formula; symmetry; method; remark; result
neptunite (KNa₂LiFe₂Ti₂Si₈O₂₄); -; HSE06 hybrid DFT; -; largest sphere-integrated Fe moment magnitude 3.40 μ_B
LaTiSe3; Pnma; HSE06 hybrid DFT; -; largest sphere-integrated Ti moment magnitude 0.82 μ_B
FeZrSbO₆; P312, No. 149; HSE06 hybrid DFT; -; largest sphere-integrated Fe moment magnitude 4.07 μ_B
Ag₂CrO₂(PO₄); C2/m, No. 12; HSE06 hybrid DFT; -; "largest sphere-integrated Cr moment magnitude 0.90 μ_B; largest sphere-integrated O moment magnitude 0.19 μ_B"
Rb₂KUF₆; P2₁/c, No. 14; HSE06 hybrid DFT; -; largest sphere-integrated U moment magnitude 2.48 μ_B
double perovskite NaNd₂IrO₆; -; HSE06 hybrid DFT; 4f moments left out; "largest sphere-integrated Ir moment magnitude 0.91 μ_B; largest sphere-integrated O moment magnitude 0.17 μ_B"
CsY₁₀C₄I₁₈; P-1, No. 2; HSE06 hybrid DFT; -; largest sphere-integrated Y moment magnitude 0.11 μ_B
Ni₃Ti₂Te₃O₁₆; Cm, No. 8; HSE06 hybrid DFT; -; largest sphere-integrated Ni moment magnitude 1.71 μ_B